* orthorhombic MoNiPt2 intermetallic in Pmmn, no. 59: DFT (r2SCAN) absorptive part of the interband relative permittivity at 0.5 eV 55, absorptive part of the interband relative permittivity at 0.75 eV 51, absorptive part of the interband relative permittivity at 1 eV 51, absorptive part of the interband relative permittivity at 1.25 eV 47, absorptive part of the interband relative permittivity at 1.5 eV 45, absorptive part of the interband relative permittivity at 2 eV 48